Compound & Space group & Method & Result \\
\hline
L12 Fe₃Pt & - & LAK & magnetic moment 9.47 μB per formula unit \\
BeScB₂ & Cmcm & DFT-r2SCAN & total magnetic moment 0.00 μB per formula unit \\